DFT results

Calculations on CrO(PO4) in P-1 with r2SCAN+U yield a unit-cell volume of 330.7 Å³ and a number of formula units Z of 4.

Calculations on KCsTe5 in Cm, No. 8 with r2SCAN+rVV10 yield a unit cell volume (Z = 2) of 552.4 Å³.

With r2SCAN+D4, we obtain for LiAuI4 in P21/c a unit cell volume (Z = 2) of 407.5 Å³ and a volume per atom of 33.96 Å³.

With PBEsol, we obtain for Ca6CrSO7 in F-43m a unit cell volume of 890.5 Å³ and a number of formula units Z of 4.

Calculations on Zn2MgS3 in P3m1, No. 156 with LDA yield a volume of the conventional unit cell (Z = 1) of 117.5 Å³.

With r2SCAN, we obtain for GaCo5Fe2 in Pbam, No. 55 a cell volume of 183.0 Å³ and a number of atoms in the cell of 16.

With GFN1-xTB (tight binding), we obtain for HgCuAgI4 in P222, No. 16 a cell volume of 254.1 Å³, a number of formula units Z of 1 and a volume per atom of 36.30 Å³.

Calculations on Cd2SeTe in Pmn21, No. 31 with PBEsol+D3(BJ) yield a cell volume V of 244.5 Å³ and a number of formula units Z of 2.

With SevenNet-l3i5 (machine-learned potential), we obtain for Zr2Pb2SSe5 in Amm2, No. 38 a cell volume of 609.9 Å³ and a number of atoms in the cell of 20.

Calculations on Al6NiCo3Ti2 in I4mm, No. 107 with PBEsol yield a volume of the conventional unit cell (24 atoms) of 307.7 Å³ and a volume per atom of 12.82 Å³.

With PBEsol, we obtain for Zr5Ga in Cmmm a unit cell volume of 248.5 Å³ and a number of formula units Z of 2.

Calculations on ZnBaSi3O8 in P-1, No. 2 with r2SCAN yield a unit-cell volume of 378.6 Å³, a number of formula units Z of 2 and a volume per atom of 14.56 Å³.